Simulation summary

* BiZnBa₂Sb [Cmc2₁]: r²SCAN with spin–orbit coupling (remark: The undoped crystal's own electrons and holes change the coefficient by 10 μV/K or more up to 10¹⁸ per cm³ at 300 K, up to 10¹⁹ at 600 K and up to 10¹⁹ at 900 K, and the second set's often at heavier doping and lower temperature too. Those values, of which some even have their sign reversed, hang on the gap, and on giving electrons and holes the same relaxation time. r2SCAN usually makes a gap too narrow. HSE06 gives these bands a gap of 0.25 eV) undoped Seebeck coefficient (a, 300 K) 123 μV/K, undoped Seebeck coefficient (a, 600 K) 62 μV/K, undoped Seebeck coefficient (a, 900 K) -9 μV/K, undoped Seebeck coefficient (b, 900 K) -11 μV/K
* Cu2CdO4 [I41/a], +3% biaxial strain in the (001) plane, other dimensions held: PBEsol energy relative to the unstrained cell 13.90 meV/atom, mean in-plane stress, positive in tension 7.410 GPa